Computed values

Mg3Sn3Se2Te4 [C2/m] was studied in HSE06, where its volume per atom equals 28 Å³/atom.
Within HSE06, the point defect F_O in Lu6WO12 [R-3] (site 18f at 0.03 0.22 0.4) is found to have a transition level ε(1+/0) measured from the VBM of 3.37 eV and a transition level ε(1+/0) measured down from the CBM of 0.94 eV.
Within r²SCAN, the Zn_Al-Ti_Al associate in alpha-Al2O3 is found to have a pair binding energy (energy released on pairing) for (Ti_Al-Zn_Al)[2+] formed from Ti_Al[1+] + Zn_Al[1+] of -0.30 eV, a pair binding energy (energy released on pairing) for (Ti_Al-Zn_Al)[1+] formed from Ti_Al[1+] + Zn_Al[0] of 0.14 eV, a pair binding energy (energy released on pairing) for (Ti_Al-Zn_Al)[0] formed from Ti_Al[1+] + Zn_Al[1-] of 0.70 eV, a pair binding energy (energy released on pairing) for (Ti_Al-Zn_Al)[1-] formed from Ti_Al[0] + Zn_Al[1-] of 0.15 eV and a pair binding energy (energy released on pairing) for (Ti_Al-Zn_Al)[2-] formed from Ti_Al[1-] + Zn_Al[1-] of -0.44 eV.
Within r²SCAN, ScCo3Zn9 [C2/m] is found to have a volume dependence of the magnetic moment, ∂ln m/∂ln V of 1.54 and a modulus of hydrostatic compression of 112 GPa.
Within r²SCAN, Mn2AgAu8 [C2/m] is found to have a partial DOS of Mn 3d states at EF per eV and Mn atom of 0.31, a partial DOS of Ag 4d states at EF per eV and Ag atom of 0.052 and a partial DOS of Au 5d states at EF per eV and Au atom of 0.076.
Within r²SCAN+SOC, CuV2O6 [C2/c] is found to have a m_orb(Cu) for M ∥ [3 0 −1] of 0.030 μB and an orbital magnetic moment of copper with spins along the b axis of 0.030 μB.
Within r²SCAN, TaNb14Sn [P4/mmm] is found to have an avg. Bader charge (Ta) of -0.10 e, an avg. Bader charge (Nb) of 0.08 e and an avg. Bader charge (Sn) of -0.97 e.
a Bi4Se3(0001) contact to Sr3GaN3(0001) was studied in r²SCAN+rVV10 with HSE06 band edges (remark: this method failed a lab check: a barrier's change between two metals on one substrate), where its barrier height ΦBn equals 0.80 eV and its barrier height ΦBp equals 0.62 eV.
filled skutterudite BaCo4Sb12 was studied in r²SCAN+SOC, where its orbital moment per Co atom (M ∥ a) equals 0.036 μB.
Within r²SCAN+D3(BJ)-ATM, wurtzite BeO [P6_3mc] (+4.5% shear strain between [1-100] and [11-20]) is found to have an elastic strain energy of 7.290 meV atom⁻¹ and a shear stress of 7.624 GPa.
Within r²SCAN, Be7TlSn8As16 [I-4] is found to have a shear modulus G of 33 GPa and a modulus of elasticity of 84 GPa.
The point defect Va_O in Bi4V2O11 [Cm] (site 2a at 0.92 0 0.75) was studied in DD-RSH-CAM (remark: further charges may be stable; The perfect crystal gains by a distortion that a defect or a carrier set off in another calculation, so it is probably unstable at 0 K, and these numbers are for the undistorted form), where its transition level ε(2+/1+) measured from the VBM equals 1.55 eV and its transition level ε(2+/1+) measured down from the CBM equals 2.88 eV.
a HfH2(101) contact to MgB9N(10-11) was studied in r²SCAN+rVV10 with HSE06 band edges (remark: this method failed a lab check: a barrier's change between two metals on one substrate), where its barrier height ΦBn equals 0.81 eV and its barrier height ΦBp equals 1.54 eV.
C migration by the interstitial mechanism in La2O3 [P-3m1] (hexagonal, charge -2) was studied in HSE06, where its energy barrier for migration within the (0 0 1) plane equals 2.02 eV.
Within SevenNet-0 (machine-learned potential), Cs3SO4F [P-43m] is found to have a volume per atom of 24 Å³/atom.
Within r²SCAN, ErAlGe [Cmcm] is found to have a C11 of 180 GPa, a C12 of 63.4 GPa, a C13 of 34.4 GPa, a C22 of 156 GPa, a C23 of 42.2 GPa and a C33 of 211 GPa.
WCrIr6 [P4/mmm] was studied in r²SCAN, where its real part of the relative permittivity at 633 nm equals 9.5 and its ε2 at 633 nm equals 39.
Mg4NiPdAl2 [P-6m2] (3 + 3 superlattice) was studied in r²SCAN (remark: doubtful: the k-mesh, or the interpolation on it, may be too coarse), where its electronic DOS in a window of about ±0.4 eV centered on the Fermi energy equals 0.318 states/eV per atom.
Within r²SCAN, ScWB3 [Cmcm] is found to have a resistivity–mean free path product along the worst axis of 30.7 ×10⁻¹⁶ Ω m².
Within HSE06, the F_i-Y_Ca associate in fluorite CaF2 (remark: the host may rearrange around Y_Ca–F_i(-1); the host may rearrange around Y_Ca–F_i(-2)) is found to have a transition level ε(1-/2-) measured from the VBM of 9.27 eV and a transition level ε(1-/2-) measured down from the CBM of 0.18 eV.
Within r²SCAN+U, TlPuF4 [P4/mmm] is found to have a calculated minimum direct energy gap of 1.67 eV and a calculated band gap with SOC of 1.15 eV.
K3Na2ZnF9 [P-3m1] was studied in r²SCAN, where its Fermi-level density of states equals 0.80 per eV per atom.
Within r²SCAN with HSE06 band edges, the point defect S_O in moganite (SiO2) (site 8f at 0.11 0.16 0.93, in the growth that favours it most) (remark: further charges may be stable) is found to have an E_form at the VBM (q = +1) of -0.84 eV and an E_form at the VBM (q = 0) of 0.90 eV.
The point defect In_Cd in Cd4Te3Se [R3m] (site 3a at 0 0 0.74) was studied in r²SCAN+rVV10 with HSE06 band edges, where its transition level ε(1+/0) measured from the VBM equals 1.18 eV and its transition level ε(1+/0) measured down from the CBM equals 0.01 eV.